Simulation summary

At the CHGNet 0.3.0 (machine-learned potential) level, rhombohedral Bi (remark: doubtful: it relaxed to a cell whose proportions differ from the given one's by over 8%) shows a unit cell volume (hexagonal axes) of 211.6 Å³, a number of atoms in the cell of 6 and a volume per atom of 35.27 Å³. According to r²SCAN, BaCa2Al (space group P4/mmm) has a cell volume (Z = 1) of 154.2 Å³. At the MACE-MPA-0 (machine-learned potential) level, TaNbCN (space group P3m1) shows a unit cell volume (Z = 1) of 45.23 Å³. According to optB88-vdW, YbB6 (space group Pm-3m) has a unit cell volume (7 atoms) of 69.72 Å³. At the LDA level, BaAgIn6 (space group P4/mmm) shows a unit cell volume of 208.6 Å³, a number of formula units Z of 1 and a volume per atom of 26.08 Å³. According to GGA-PBEsol, Cd2GaAl2 (space group P2/m) has a unit cell volume of 96.94 Å³ and a number of formula units Z of 1. According to r²SCAN, Cd2B2SiO7 (space group P-421m) has a cell volume of 239.9 Å³ and a number of formula units Z of 2. According to r2SCAN+U+rVV10, NaScVBr6 (space group P-31c) has a volume of the unit cell of 502.4 Å³ and a number of formula units Z of 2. At the r²SCAN level, TbCuBe (space group Imma) shows a conventional cell volume (Z = 4) of 191.2 Å³. According to r²SCAN, BaCa2Ag2Ga2 (space group R-3m) has a unit cell volume (hexagonal axes) of 599.0 Å³ and a number of atoms in the cell of 21. According to PET-OMat-S (machine-learned potential), PtNiRu2 (space group P4/mmm) has a cell volume (4 atoms) of 54.29 Å³ and a volume per atom of 13.57 Å³. According to r²SCAN, AgRhF4 (space group C2/c) has a volume of the conventional unit cell of 344.6 Å³, a number of formula units Z of 4 and a volume per atom of 14.36 Å³. At the GGA-PBEsol level, Ir3Pt4 (space group Imm2) shows a unit cell volume (14 atoms) of 204.5 Å³. At the GGA-PBEsol level, TeO2 (space group P-421m) shows a unit cell volume of 102.1 Å³ and a number of atoms in the cell of 6. According to EAM (force field), TiCo4Ag3 (space group I4/mmm) has a conventional cell volume of 229.8 Å³ and a number of atoms in the cell of 16. According to HSE06, Al2VO4 (space group Pmmn) has a unit-cell volume of 533.1 Å³, a number of formula units Z of 8 and a volume per atom of 9.520 Å³. At the r²SCAN level, YbFeB4 (space group Cmmm) shows a unit-cell volume of 220.3 Å³ and a number of formula units Z of 4. According to PET-OMAD-S (machine-learned potential), Ta4NbVN6 (space group P-6) has a volume of the unit cell of 131.0 Å³ and a number of atoms in the cell of 12. At the r²SCAN level, Ca2RhSi (space group Cc) shows a unit-cell volume (Z = 40) of 3787 Å³. At the r²SCAN level, Ti2NbMoCo4Al4 (space group Cm) shows a cell volume of 323.8 Å³ and a number of atoms in the cell of 24. According to PET-OMat-S (machine-learned potential), Ba4CaZn (space group P4/mmm) has a volume of the conventional unit cell of 302.0 Å³ and a number of formula units Z of 1. According to rev-vdW-DF2, Bi4SeS2Te3 (space group Pm) has a unit cell volume of 614.3 Å³, a number of formula units Z of 2 and a volume per atom of 30.72 Å³. At the r²SCAN level, AlMo4N5 (space group P21212) shows a cell volume of 852.8 Å³ and a number of formula units Z of 8. According to r²SCAN, PbSnO3 (space group P4mm) has a cell volume of 68.20 Å³ and a number of formula units Z of 1.